CrMnLiO4 (Imma), start: r²SCAN | G0W0@r²SCAN | band gap by G0W0 from r2SCAN: 2.10 eV | least direct gap within one spin by G0W0 from r2SCAN: 2.11 eV | splitting of the conduction edge between the spins by G0W0 from r2SCAN: 0.00 eV | splitting of the valence edge between the spins by G0W0 from r2SCAN: 0.00 eV
FePO4 (C2221), start: r²SCAN | G0W0@r²SCAN | band gap by G0W0 from r2SCAN: 4.94 eV | least direct gap within one spin by G0W0 from r2SCAN: 4.94 eV | splitting of the conduction edge between the spins by G0W0 from r2SCAN: 0.00 eV | splitting of the valence edge between the spins by G0W0 from r2SCAN: 0.00 eV
CoAgF3 (R-3c), start: r²SCAN | G0W0@r²SCAN | band gap by G0W0 from r2SCAN: 3.18 eV | least direct gap within one spin by G0W0 from r2SCAN: 3.21 eV | splitting of the conduction edge between the spins by G0W0 from r2SCAN: 0.00 eV | splitting of the valence edge between the spins by G0W0 from r2SCAN: 0.00 eV
γ-MnO2 (C2/m), start: r²SCAN | G0W0@r²SCAN | band gap by G0W0 from r2SCAN: 1.53 eV | least direct gap within one spin by G0W0 from r2SCAN: 1.77 eV | splitting of the valence edge between the spins by G0W0 from r2SCAN: 0.41 eV [lab value: MnO2 (pyrolusite, P42/mnm): band gap = 0.25 eV]